First-principles data

HSE06 hybrid DFT gives Lu<sub>2</sub>Cu<sub>2</sub>SrPbS<sub>6</sub> in Amm2, #38 (-1.5% uniaxial strain along [100]) a longest distance from Sr to its first shell of neighbours of 3.085 Å and a mean transverse strain of 0.326 %.